Computed values

| crystal | symmetry | system | functional | remark | result |
|---|---|---|---|---|---|
| orthorhombic Mo$_{3}$Lu$_{2}$O$_{12}$ | - | lutetium-site zirconium | r2SCAN with HSE06 band edges | further charges may be stable | ε(+/0) − E$_{v}$ 4.67 eV; E$_{c}$ − ε(+/0) 0.82 eV |
| rhombohedral SrBaK$_{2}$I$_{6}$ | R3, #146 | - | DFT-r2SCAN | - | lattice constant a 8.751 Å; lattice constant c 22.90 Å; theoretical density 3.492 g/cm³; mean distance to the closest neighbouring atom 3.354 Å; shortest bond length from Ba to its first coordination sphere 3.425 Å; longest Ba bond length in the first coordination shell 3.482 Å |
| monoclinic Au$_{2}$IrLa$_{4}$ | C2/m, #12 | - | DFT-r2SCAN | - | elastic stiffness C44 13.8 GPa; elastic stiffness C55 10.5 GPa; elastic stiffness C66 24.8 GPa; elastic stiffness C15 6.3 GPa; elastic stiffness C25 1.4 GPa; elastic stiffness C35 3.8 GPa |
| rhombohedral Ag$_{2}$Cu$_{7}$Ca$_{3}$ | R$\bar{3}$m, #166 | - | DFT-r2SCAN | - | silver electric field gradient (V$_{zz}$) -8.27 ×10²¹ V/m²; quadrupole asymmetry parameter for silver 0.00 |
| LaPdGaSi | Cmcm | - | DFT-HSE06 | - | formation energy per atom -0.93 eV per atom |
| BAs(110) covered by Nb | - | - | DFT-r2SCAN | - | interfacial energy 0.31 J/m² |
| cubic AgBC$_{4}$P$_{4}$ | P$\bar{4}$3m, #215 | - | DFT-HSE06 | - | calculated direct band gap 4.126 eV; median of the optical transition energies 6.053 eV |
| orthorhombic Sn$_{2}$ScY$_{3}$C | Immm, #71 | - | DFT-r2SCAN | - | Drude plasma frequency 0.97 eV; rms electron group velocity at E$_{F}$ 4.04 ×10⁵ m/s; resistivity–mean free path product (ρλ) 231 ×10⁻¹⁶ Ω m²; minimum plasma energy ħω_p 0.78 eV; maximum plasma frequency 1.14 eV; ρλ product along the best axis 188 ×10⁻¹⁶ Ω m² |
| Zn2SeS | R3m | at 600 K | DFT-r2SCAN | - | frequency at 50% cumulative lattice thermal conductivity 43 cm⁻¹; frequency at 90% cumulative lattice thermal conductivity 92 cm⁻¹ |
| orthorhombic ZnY$_{4}$Te$_{3}$ | Cmmm, #65 | - | r2SCAN+rVV10 | - | avg. Im ε$_{inter}$ for λ from 800 to 2500 nm 23 |
| tetragonal VTi$_{2}$C$_{3}$ | P4/mmm, #123 | - | DFT-PBEsol | - | density of states N(E) averaged over approximately E$_{F}$ ± 0.4 eV 0.342 states/eV per atom |
| monoclinic Al$_{2}$Se$_{2}$BrCl | Cm, #8 | - | DFT-HSE06 | - | calculated minimum direct band gap 4.14 eV; calculated E$_{gap}$ with SO coupling 4.01 eV; calculated spin-orbit-corrected direct band-gap energy 4.02 eV |
| tetragonal Sn$_{8}$RhCa$_{2}$ | P4/mmm, #123 | - | DFT-r2SCAN | - | width of the hyperbolic region 0.00 eV; avg. Im ε$_{inter}$ for λ from 800 to 2500 nm 82 |
| BiCdS2Br | C2/m | electrons | HSE06 with spin–orbit coupling | - | (S²σ/τ)_max at T = 300 K 8.0 ×10¹⁰ W/(m K² s); (S²σ/τ)_max at T = 600 K 16 ×10¹⁰ W/(m K² s); (S²σ/τ)_max at T = 900 K 20 ×10¹⁰ W/(m K² s) |
| tetragonal In$_{2}$Mg$_{6}$La | P4/mmm, #123 | - | DFT-r2SCAN | - | bulk elastic modulus 45 GPa |
| tetragonal GeS$_{2}$ | P4$_{2}$/nmc, #137 | - | r2SCAN+rVV10 | - | root-mean-square displacement of Ge along one axis at 298 K 0.108 Å; root-mean-square displacement of S along one axis at 298 K 0.117 Å |
| monoclinic RbSrSiO$_{4}$H | P2$_{1}$, #4 | - | r2SCAN with spin–orbit coupling | - | valence-band spin splitting Δ$_{v}$ 1 meV; spin splitting of the conduction band 0.00 meV |
| Zn2Co3O8 | P-1 | - | r2SCAN+U | - | effective hole mass along a direction tilted 12° from the c axis 1.7 m0; effective hole mass at 12 degrees from the direction perpendicular to the a–c plane 3.7 m0; effective hole mass along a direction 14° from the a axis 7.4 m0 |
| orthorhombic PtCoBi$_{2}$O$_{8}$ | Cmmm, #65 | - | r2SCAN+U | - | ρλ product along the least favorable axis 545 ×10⁻¹⁶ Ω m² |
| triclinic C$_{34}$H$_{28}$CoN$_{4}$O$_{10}$ | P$\bar{1}$, #2 | - | r2SCAN+rVV10 | - | electron effective mass m* (in-plane) 6.0 m0; m$_{e}$* (DOS) 9.2 m0; conduction band effective density of states N$_{c}$ at 300 K 7e+20 per cm³; spacing of the two lowest conduction bands in the spin channel of the CBM 0.53 eV; energy of the opposite-spin conduction band minimum above the CBM 0.00 eV; hole effective mass m$_{p}$* 19 m0 |
| rhombohedral BeS | R3m, #160 | - | DFT-r2SCAN | - | m$_{e}$* (DOS) 0.95 m0; conduction band effective density of states N$_{c}$ at 300 K 2.3e+19 per cm³; energy separation to the next conduction band 0.08 eV; hole effective mass m$_{p}$* 1.3 m0; hole DOS effective mass 1.8 m0; N$_{v}$ at 300 K 6.3e+19 per cm³ |
| TiNiGe | Pnma | electrons | r2SCAN with spin–orbit coupling | The undoped crystal's own electrons and holes change the coefficient by 10 μV/K or more up to 10²⁰ per cm³ at 300 K, up to 10²¹ at 600 K and up to 10²¹ at 900 K, and the second set's often at heavier doping and lower temperature too. Those values hang on the overlap, and on giving electrons and holes the same relaxation time. HSE06 gives these bands no gap | thermoelectric power (TEP) at 300 K with doping of 1e+18 per cubic centimetre -27 μV K⁻¹; thermoelectric power (TEP) at 300 K with doping of 1e+19 per cubic centimetre -28 μV K⁻¹; thermoelectric power (TEP) at 300 K with doping of 1e+20 per cubic centimetre -31 μV K⁻¹; thermoelectric power (TEP) at 300 K with doping of 1e+21 per cubic centimetre -47 μV K⁻¹ |
| LaInSe3 | P21/m | - | DFT-HSE06 | - | calculated band gap E$_{g}$ 1.47 eV |
| Li2SrS2 | Pnma | - | DFT-HSE06 | - | calculated minimum direct band gap 3.90 eV; calculated E$_{gap}$ with SO coupling 3.89 eV |